ThNBr (space group P4/nmm, No. 129), Th_i defect by DD-RSH-CAM -> (4+/3+) transition level above the valence band 1.41 eV, (4+/3+) transition level below the conduction band 2.75 eV, (3+/+) transition level above the valence band 2.37 eV, (3+/+) transition level below the conduction band 1.79 eV, (+/0) donor level above the valence band 2.82 eV, donor ionization energy (+/0) 1.33 eV
CsNaTe (space group P4/nmm, No. 129), Cs_i defect by r²SCAN+rVV10 with HSE06 band edges -> (+/0) donor level above the valence band 2.84 eV, donor ionization energy (+/0) 0.06 eV
Ba3TiS5 (space group I4/mcm, No. 140), S_i defect by HSE -> (2+/+) double donor level above the valence band 0.18 eV, (2+/+) double donor level below the conduction band 2.03 eV, (+/0) donor level above the valence band 0.23 eV, donor ionization energy (+/0) 1.98 eV, (0/2−) transition level above the valence band 1.99 eV, (0/2−) transition level below the conduction band 0.22 eV
MgZnSe2 (space group Cm, No. 8), Al_Zn defect, Wyckoff site 2a, x = 0.75, y = 0, z = 0.25 by r²SCAN+rVV10 with HSE06 band edges -> (+/0) donor level above the valence band 2.96 eV, donor ionization energy (+/0) 0.04 eV
CaY2S4 (space group Pnma, No. 62), V_S defect, Wyckoff position 4c at (0.03, 0.25, 0.88) by DD-RSH-CAM (remark: further charges may be stable) -> (2+/+) double donor level above the valence band 2.22 eV, (2+/+) double donor level below the conduction band 0.76 eV
beta-Si3N4, (Hf_Si + Mg_Si) complex by PBE0 -> acceptor ionization energy (0/−) 1.19 eV, (−/2−) double acceptor level above the valence band 1.93 eV
Cu2InGaS4 (space group I-4, No. 82), Mg_Ga defect by r²SCAN with HSE06 band edges -> acceptor ionization energy (0/−) 0.08 eV, (0/−) acceptor level below the conduction band 1.59 eV
Lu(SeO3)F (space group P21/m, No. 11), N_O defect, 2e site (0.08, 0.25, 0.47) by r²SCAN with HSE06 band edges -> (+/0) donor level above the valence band 1.84 eV, donor ionization energy (+/0) 3.58 eV, acceptor ionization energy (0/−) 2.37 eV, (0/−) acceptor level below the conduction band 3.04 eV
ZrSiO4 (space group I41/amd, No. 141), (F_O + N_O) complex by HSE (remark: the host may rearrange around F_O–N_O(-2)) -> (0/2−) transition level above the valence band 5.81 eV, (0/2−) transition level below the conduction band 0.64 eV
Hf2N2S (space group Immm), C on N's site by r²SCAN with HSE06 band edges -> (3+/−) transition level above the valence band 0.68 eV, (3+/−) transition level below the conduction band 2.52 eV
cation-ordered rocksalt Li3NbO4, Cl_O defect, Wyckoff site 24g, x = 0.12, y = 0.12, z = 0.64 by r²SCAN with HSE06 band edges -> (+/0) donor level above the valence band 4.45 eV, acceptor ionization energy (0/−) 4.75 eV
double perovskite Ca3TeO6, C_O defect, 4e site (0.26, 0.73, 0.43) by r²SCAN with HSE06 band edges -> (4+/2+) transition level above the valence band 2.48 eV, (4+/2+) transition level below the conduction band 2.97 eV, (−/2−) double acceptor level above the valence band 4.45 eV, (−/2−) double acceptor level below the conduction band 1.00 eV
HfO2 (space group P42/nmc, No. 137), Ni_Hf defect by r²SCAN with HSE06 band edges (remark: further charges may be stable) -> (−/2−) double acceptor level above the valence band 2.12 eV, (−/2−) double acceptor level below the conduction band 4.24 eV, (2−/3−) triple acceptor level above the valence band 4.58 eV, (2−/3−) triple acceptor level below the conduction band 1.79 eV, (3−/4−) transition level above the valence band 4.96 eV, (3−/4−) transition level below the conduction band 1.41 eV
ferroelectric LiNbO3 (space group R3c, No. 161), Fe_Nb defect by HSE (remark: further charges may be stable) -> (3−/4−) transition level above the valence band 4.79 eV, (3−/4−) transition level below the conduction band 0.33 eV
orthorhombic LaScO3 (space group Pnma, No. 62), H_i defect by r²SCAN with HSE06 band edges -> (+/−) transition level above the valence band 3.94 eV, (+/−) transition level below the conduction band 1.90 eV
HfZrO4 (space group Pc, No. 7), (V_Hf + H_i) complex, ordered alloy by HSE (remark: the host may rearrange around v_Hf–H_i(0)) -> acceptor ionization energy (0/−) 1.63 eV, (0/−) acceptor level below the conduction band 3.95 eV
YBiSe3 (space group P21/m), Se on Bi's site by HSE -> (+/0) donor level above the valence band 0.85 eV, donor ionization energy (+/0) 1.07 eV, acceptor ionization energy (0/−) 0.86 eV, (0/−) acceptor level below the conduction band 1.06 eV, (−/3−) transition level above the valence band 1.23 eV, (−/3−) transition level below the conduction band 0.69 eV
dzharkenite (FeSe2), Sb_Se defect by r²SCAN with HSE06 band edges -> acceptor ionization energy (0/−) 1.16 eV, (0/−) acceptor level below the conduction band 0.43 eV
BaSrAg2Te2F2 (space group P4mm), O on F's site by DD-RSH-CAM -> acceptor ionization energy (0/−) 0.07 eV, (0/−) acceptor level below the conduction band 2.80 eV
Cs2Te2 (space group Pbam, No. 55), V_Te defect by r²SCAN+rVV10 with HSE06 band edges -> acceptor ionization energy (0/−) 1.41 eV, (0/−) acceptor level below the conduction band 0.42 eV, (−/2−) double acceptor level above the valence band 1.75 eV, (−/2−) double acceptor level below the conduction band 0.08 eV
monoclinic ZrO2 (space group P21/c), Ge on Zr's site next to Y on Zr's site by PBE0 (remark: the host may rearrange around Ge_Zr–Y_Zr(+1)) -> (+/0) donor level above the valence band 0.70 eV
ceria (CeO2), Ce-site Fe by r²SCAN with HSE06 band edges (remark: further charges may be stable) -> acceptor ionization energy (0/−) 1.42 eV, (0/−) acceptor level below the conduction band 2.09 eV, (−/2−) double acceptor level above the valence band 2.69 eV, (−/2−) double acceptor level below the conduction band 0.82 eV
MgCd2Te3 (space group Cc, No. 9), Ni_Mg defect by HSE -> acceptor ionization energy (0/−) 1.36 eV, (0/−) acceptor level below the conduction band 0.79 eV
BaTaF7 (space group Pa-3, No. 205), O_F defect, 24d site (0.1, 0.13, 0.77) by HSE -> (2+/+) double donor level above the valence band 0.49 eV, (2+/+) double donor level below the conduction band 7.57 eV, (+/0) donor level above the valence band 2.13 eV, donor ionization energy (+/0) 5.94 eV, acceptor ionization energy (0/−) 3.89 eV, (0/−) acceptor level below the conduction band 4.17 eV